Ni3 Ti5 [Im-3m, cubic] was studied in MACE-MPA-0 (machine-learned potential), where its unit cell volume equals 226.9 Å³ and its number of atoms in the cell equals 16.